r²SCAN gives HfScCu (space group I4mm) a volume of the unit cell of 113.7 Å³ and a number of formula units Z of 2.
BLYP predicts that YTlPbI6 (space group P312) has a volume of the unit cell of 470.9 Å³ and a number of atoms in the cell of 9.
GGA-PBE gives LaTh2 (space group P6/mmm) a volume of the unit cell (3 atoms) of 103.9 Å³.
PET-OMat-S (machine-learned potential) predicts that CaCu2Al (space group R-3m) has a volume of the unit cell (hexagonal axes, Z = 3) of 233.6 Å³.
GAM predicts that Fe5CoNi (space group Cm) has a volume of the unit cell of 168.1 Å³ and a number of formula units Z of 2.
GGA-PBE predicts that Ni2HfTe2 (space group P-3m1) has a volume of the unit cell of 117.5 Å³ and a number of formula units Z of 1.
r2SCAN+rVV10 gives CsTlGeOS2 (space group C2/m) a volume of the unit cell of 658.3 Å³, a number of formula units Z of 4 and a volume per atom of 27.43 Å³.
r2SCAN+rVV10 gives Sb2TeSe3 (space group P21/m) a volume of the unit cell of 350.0 Å³, a number of formula units Z of 2 and a volume per atom of 29.17 Å³.
r²SCAN gives HgMnAl4Se8 (space group P-4) a volume of the unit cell (Z = 1) of 358.7 Å³.
N12 predicts that Ta2NbSn3Se6 (space group P-62m) has a volume of the unit cell of 272.3 Å³, a number of formula units Z of 1 and a volume per atom of 22.69 Å³.
HSE gives LiInO2 (space group R-3m) a volume of the unit cell (hexagonal axes) of 130.7 Å³, a number of atoms in the cell of 12 and a volume per atom of 10.89 Å³.
PET-MAD-S 1.6 (machine-learned potential) predicts that Sn4Se7S (space group R3m) has a volume of the unit cell (hexagonal axes) of 956.8 Å³ and a number of formula units Z of 3.
r²SCAN gives Sr2ZrGeO6 (space group Fm-3m) a volume of the unit cell of 497.6 Å³ and a number of formula units Z of 4.
HISS gives Hg4RhNi (space group I4/mmm) a volume of the unit cell (Z = 2) of 244.7 Å³ and a volume per atom of 20.39 Å³.
r2SCAN+rVV10 gives NaCaGaN2 (space group P2/m) a volume of the unit cell (10 atoms) of 132.7 Å³.
PET-OMat-S (machine-learned potential) gives Pd3AuZn (space group C2/c) a volume of the unit cell (20 atoms) of 312.0 Å³.
MACE-MPA-0 (machine-learned potential) predicts that Mn2Co4Pd (space group R3m) has a volume of the unit cell (hexagonal axes, Z = 3) of 247.6 Å³.
PET-OMAD-S (machine-learned potential) predicts that ScInGaAlSe6 (space group R3) has a volume of the unit cell (hexagonal axes, 30 atoms) of 678.7 Å³ and a volume per atom of 22.62 Å³.
r²SCAN gives Fe3SiO (space group Cmcm) a volume of the unit cell of 223.0 Å³ and a number of atoms in the cell of 20.
r²SCAN predicts that GaAlB2Sb4 (space group Amm2) has a volume of the unit cell of 373.9 Å³ and a number of formula units Z of 2.
HSEsol gives Au4CuIn4 (space group I-42m) a volume of the unit cell of 357.1 Å³ and a number of formula units Z of 2.
r2SCAN+rVV10 gives WOTe7Cl5 (space group Pcca) a volume of the unit cell of 1652 Å³ and a number of atoms in the cell of 56.
r²SCAN predicts that Tl3RhO6 (space group R-3) has a volume of the unit cell (hexagonal axes, Z = 6) of 834.0 Å³.
HSE gives Sr2Pd3ZnGa4 (space group P-4m2) a volume of the unit cell of 203.5 Å³, a number of atoms in the cell of 10 and a volume per atom of 20.35 Å³.